First-principles data

Calculations on VMgBaF₇ [P2₁/c, monoclinic] with HSE06 yield a calculated lowest direct bandgap of 3.66 eV.
Calculations on Al₂NiLa₆ [P6̄2m, hexagonal] with r2SCAN yield a spectral width of the indefinite-permittivity range of 0.00 eV and an avg. Im ε_inter for λ from 800 to 2500 nm of 62.
Calculations on GaV₄C₃ [P6₃/mmc, hexagonal] with r2SCAN yield a DOS at the Fermi level of 0.36 per eV per atom.
With r2SCAN, we obtain for the (112) surface of WP (tungsten monophosphide) [I4₁md, tetragonal] a surface formation energy of 1.70 J m-2.
Calculations on Ti6AuZn5 [Cmmm] with r2SCAN yield a formation energy of -0.30 eV/atom.
Calculations on SnMgK₂S₄ [I4̄2m, tetragonal] with r²SCAN+D3(BJ)-ATM yield a volume per atom of 24.5 Å³ per atom.
Calculations on Nb₂HfO₅ [P1̄, triclinic] with r2SCAN yield a formation energy of -2.96 eV/atom.
Calculations on ordered Mg₀.₁₂₅Cd₀.₈₇₅O [P3m1, trigonal] with r²SCAN + SOC (remark: The undoped crystal's own electrons and holes change the coefficient by 10 μV/K or more up to 10¹⁹ per cm³ at 600 K and up to 10²⁰ at 900 K, and the second set's often at heavier doping and lower temperature too. Those values, of which some even have their sign reversed, hang on the gap, and on giving electrons and holes the same relaxation time. r2SCAN usually makes a gap too narrow. HSE06 gives these bands a gap of 1.45 eV) yield a relaxation-time-normalized electrical conductivity of the undoped crystal parallel to the a axis at room temperature of 0.00018 ×10¹⁸ per Ω m s, a relaxation-time-normalized electrical conductivity of the undoped crystal parallel to the a axis at 600 K of 0.060 ×10¹⁸ per Ω m s, a relaxation-time-normalized electrical conductivity of the undoped crystal parallel to the a axis at 900 K of 0.51 ×10¹⁸ per Ω m s, a σcc/τ at zero doping and T = 300 K of 0.00014 ×10¹⁸ per Ω m s, a σcc/τ at zero doping and T = 600 K of 0.051 ×10¹⁸ per Ω m s and a σcc/τ at zero doping and T = 900 K of 0.44 ×10¹⁸ per Ω m s.
With HSE06, we obtain for F incorporated on the O sublattice complexed with Mg incorporated on the Hf sublattice (F_O–Mg_Hf) in ordered Hf₀.₅Zr₀.₅O₂ [Pc, monoclinic] (ordered alloy) (remark: the host may rearrange around Mg_Hf(0)) a binding energy (neutral defects, positive = bound) of 4.82 eV.
Calculations on holes in Na₂SrMgP₂O₈ [C2/c, monoclinic] with r²SCAN + SOC (remark: The holes are so heavy that they may hop rather than move in bands, which the calculation assumes) yield a thermoelectric power at room temperature and a carrier density of 1e+18 cm⁻³ of 755 μV K⁻¹, a thermoelectric power at room temperature and a carrier density of 1e+19 cm⁻³ of 556 μV K⁻¹, a thermoelectric power at room temperature and a carrier density of 1e+20 cm⁻³ of 358 μV K⁻¹ and a thermoelectric power at room temperature and a carrier density of 1e+21 cm⁻³ of 168 μV K⁻¹.
With r2SCAN, we obtain for titanium(IV) oxide-II [Pbcn, orthorhombic] (for T = 600 K) a median mean free path (MFP) of heat-conducting phonons of 6.7 nm, a median vg (heat carriers) of 4.0 km s⁻¹ and a median phonon lifetime (heat-carrying modes) of 1.5 ps.
Calculations on Sn₂Ni₂Ce [I4/mmm, tetragonal] with r2SCAN yield an imaginary part of the dielectric function at 633 nm of 9.4.
Calculations on BPBr6 [Pnma] with r²SCAN+rVV10 shifted to the HSE06 gap yield an absorption threshold for vertical transitions at α = 1 μm⁻¹ of 4.12 eV, a calculated absorption threshold measured from the band-gap energy of 0.20 eV, an absorption threshold for vertical transitions at α = 10 μm⁻¹ of 4.33 eV, a linear absorption coefficient (direct transitions, 589 nm) of 0.00 per μm and a maximum theoretical PV efficiency for a 0.5-micrometer-thick absorber (direct absorption only) of 0.0 %.
Calculations on a crystalline CuOs/Al₂O₃ gate stack, interfacial oxygen 7 nm⁻² with r²SCAN with HSE06 band edges (remark: a learned potential made the glass; doubtful) yield a hole injection barrier of 2.451 eV.
Calculations on CoPd2O6 [P-31m] with r²SCAN+U+rVV10 yield a C11 of 351 GPa, a C12 of 90.1 GPa, a C13 of 28.4 GPa, a C33 of 47.9 GPa, a C44 of 17.3 GPa and a C15 of 12.1 GPa.
Calculations on the (010) surface of Al₂InAsSb₂ [Imm2, orthorhombic] (d_slab = 12.9 Å) with HSE06 yield a mean nearest-neighbour distance of 2.557 Å, a geometric slab thickness excluding atomic radii of 11.48 Å and a minimum nearest-neighbour distance of 2.435 Å.
Calculations on Sr substituting for Nb in Li3NbO4 [I-43m] (1 in 4) with GW (G₀W₀@r²SCAN) yield a calculated largest Eg near the Fermi energy of 2.816 eV and a calculated E_LUMO − E_HOMO of 2.736 eV.
With r2SCAN, we obtain for LiZnP (lithium zinc phosphide) [F4̄3m, cubic] (for T = 300 K) a wavenumber below which modes carry 50% of the heat in a polycrystal with 100 nm grains of 73 cm^-1 and a wavenumber below which modes carry 90% of the heat in a polycrystal with 100 nm grains of 121 cm^-1.
Calculations on skutterudite nickel triphosphide (spin-orbit: if heavy) with r2SCAN yield an electrical resistivity of a square nanowire 8 nm wide at room temperature (r2SCAN, with any SOC correction) of 87.1 μΩ cm.
With r2SCAN, we obtain for the (101) surface of Al₈Mn₄U [I4/mmm, tetragonal] a surface formation energy of 1.65 J m-2.
With r²SCAN+rVV10, we obtain for Sn₂S₃ (ditin trisulfide) [C2/m, monoclinic] an electronic density of states near the Fermi level (within about 0.4 eV) of 0.311 states/eV per atom and a maximum zone-centre phonon frequency ω_max of the modelled cell of 297.1 cm^-1.
With r²SCAN shifted to the HSE06 gap, we obtain for BeK₂S₂ [Ibam, orthorhombic] a refractive index n along [100] at λ = 589 nm of 1.95, a refractive index for 589 nm light polarised parallel to the b-axis of 1.95 and a c-axis refractive index at 589 nm of 2.00.
With r2SCAN, we obtain for GaCu₈ [I4/mmm, tetragonal] an avg. Bader charge (Cu) of -0.03 e and an avg. Bader charge (Ga) of 0.26 e.
With r²SCAN+rVV10, we obtain for a-Si₀.₆₇Al₀.₃₃O₀.₉₄N₀.₆ (remark: a learned potential made the glass) a volumetric mass density of 2.86 g/cm³.